First-principles data

Tl2SnF6 (Fm-3m)
functional: SevenNet-l3i5 (machine-learned potential)
frequency of the lowest Γ-point optical mode (negative values denote imaginary frequencies): -44.71 1/cm